First-principles data

Compound, Space group, System, Theory, Remark, Result
ordered La₃AsSe₁.₅S₀.₅, "C2, #5", -, PET-OMat-S (machine-learned potential), -, softest optical mode frequency at q = 0 (negative if unstable) 72.94 1/cm
CaIr, P63/mmc, -, DFT-r2SCAN, -, elastic stiffness C11 115 GPa; elastic stiffness C12 45.5 GPa; elastic stiffness C13 44.0 GPa; elastic stiffness C33 345 GPa; elastic stiffness C44 22.0 GPa
Ba₂AgIn₄Sn₃, "P4̄m2, #115", -, DFT-r2SCAN, -, mean atomic volume 30.4 Å^3/atom
niobium(IV) pyrophosphate, "P2₁, #4", -, r2SCAN shifted to the HSE06 gap, -, long-wavelength limit of the optical refractive index n∞ 1.73; ion-clamped dielectric constant 3.00; real part of the complex refractive index at 589 nm 2.00; long-wavelength birefringence 0.091; optical birefringence at 589 nm 0.386; lowest photon energy with direct absorption coefficient α_dir ≥ 1 μm⁻¹ 1.99 eV
Ti₅N₂, "C2/c, #15", -, "r2SCAN, from the optical spectrum", -, conduction-electron plasma energy 2.07 eV
SrEuMnSe₃, "Cmcm, #63", -, r2SCAN+rVV10, -, average Bader volume of Sr 20.2 Å^3; average Bader volume of Eu 19.9 Å^3; average Bader volume of Mn 14.5 Å^3; average Bader volume of Se 36.1 Å^3
Ta2W3, P4/mmm, -, DFT-r2SCAN, -, DOS at the Fermi level (SOC included) 0.54 per eV per atom; cohesive energy per atom with spin-orbit coupling (SOC) 7.67 eV per atom
(0 1 0)-oriented CaCoN₃ surface, "C2/m, #12", "CaCoN₃-terminated, with CaCoN₃ beneath", DFT-r2SCAN, -, E_vac − EF 2.92 eV
K₂MgGeS₄, "I4̄2m, #121", -, DFT-PBEsol, -, GH 15.64 GPa; polycrystalline Young's modulus (Hill) 39.53 GPa; elastic stiffness c11 51.07 GPa; elastic stiffness c12 11.74 GPa; elastic stiffness c13 10.01 GPa; elastic stiffness c33 93.17 GPa
SrAu₂Al₂, "P4/nmm, #129", -, DFT-r2SCAN, -, percentage change in lattice constant a for a volume change of 1% 0.37; percentage change in lattice constant c for a volume change of 1% 0.26
Na₃Y₃HfS₈, "R3̄m, #166", -, DFT-r2SCAN, -, electric field gradient Vzz at Na -0.22 ×10²¹ V/m²; Na quadrupolar asymmetry parameter ηQ 0.19; modulus of the sodium nuclear quadrupole coupling e²Qq/h 0.559 MHz; highest NQR transition frequency for Na 0.281 MHz; electric field gradient Vzz at Y 2.58 ×10²¹ V/m²; Y quadrupolar asymmetry parameter ηQ 0.05
Fe₃Al₂Ge, "P3̄m1, #164", "double counting: fixed, bands: r2scan, kelvin: 600, wavelength: 5000", "r2SCAN+DMFT at 600 K with a fixed double counting, paramagnetic, from the conductivity under 0.5 eV", -, plasma energy from the DMFT conductivity integrated up to 0.5 eV 4.35 eV
DyVO4, I41/amd, holes, r2SCAN + spin-orbit coupling, -, thermopower S with 1e+18 carriers/cm³ at 900 K 878 μV K⁻¹; thermopower S with 1e+19 carriers/cm³ at 900 K 680 μV K⁻¹; thermopower S with 1e+20 carriers/cm³ at 900 K 482 μV K⁻¹; thermopower S with 1e+21 carriers/cm³ at 900 K 286 μV K⁻¹
trigonal silica (011̄1) on top of hexagonal cadmium sulfide (112̄0), -, -, r2SCAN+rVV10, -, minimum distance across the interface d_min 2.06 Å
copper indium sulfide, "Pna2₁, #33", at 300 kelvin, DFT-r2SCAN, -, frequency at which the normalised accumulated lattice thermal conductivity reaches 50% 34 1/cm; frequency at which the normalised accumulated lattice thermal conductivity reaches 90% 82 1/cm
Rb₃AsCl₆, "P2₁/c, #14", -, DFT-HSE06, -, theoretical bandgap energy 4.44 eV
fluorite-type lanthanum dihydride, -, -, DFT-HSE06, -, density of states within about 0.2 eV of the Fermi energy 0.247 states/eV per atom; mean magnitude of the group velocity on the Fermi surface 6.515 10⁵ m/s; GH 37.72 GPa; polycrystalline Young's modulus (Hill) 95.02 GPa; elastic stiffness c11 95.53 GPa; elastic stiffness c12 51.04 GPa
NbTi₅C₆, "P3̄m1, #164", -, DFT-r2SCAN, without LO-TO splitting, ω_max(Γ) 734 1/cm
LaLuCu₂O₂Te₂, "P4mm, #99", -, r2SCAN+D3(BJ)-ATM, -, E_form -2.01 eV per atom
La₆PSe₃S₂, "C2/m, #12", -, r2SCAN+rVV10, -, nearest-neighbour La–P distance 2.92 Å; nearest-neighbour La–S distance 2.93 Å; nearest-neighbour La–Se distance 3.07 Å
Y2MgTe4, C2/m, electrons, r2SCAN + spin-orbit coupling, "The undoped crystal's own electrons and holes change the coefficient by 10 μV/K or more up to 10¹⁸ per cm³ at 900 K, and the second set's often at heavier doping and lower temperature too. Those values hang on the gap, and on giving electrons and holes the same relaxation time. r2SCAN usually makes a gap too narrow. HSE06 gives these bands a gap of 1.25 eV", max. power factor/τ (T = 300 K) 23 ×10¹⁰ W/(m K² s); max. power factor/τ (T = 600 K) 51 ×10¹⁰ W/(m K² s); max. power factor/τ (T = 900 K) 76 ×10¹⁰ W/(m K² s)
NiCr₂ZrO₆, "Ibca, #73", -, r2SCAN+U, -, magnetic moment 0.40 Bohr magnetons per atom
Nb₃NiC, "Cmcm, #63", -, DFT-r2SCAN, -, electric field gradient Vzz at Ni -6.76 ×10²¹ V/m²; Ni quadrupolar asymmetry parameter ηQ 0.08; modulus of the nickel nuclear quadrupole coupling e²Qq/h 26.5 MHz; highest NQR transition frequency for Ni 13.2 MHz; electric field gradient Vzz at C -0.12 ×10²¹ V/m²; C quadrupolar asymmetry parameter ηQ 0.35
AuInCr₄S₈, "F4̄3m, #216", -, DFT-r2SCAN, -, hole effective density of states (Nv) at 300 K 2.7e+20 per cm³; valence-band separation Ev1 − Ev2 within the VBM spin channel 0.00 eV; energy distance to the opposite-spin VBM 0.04 eV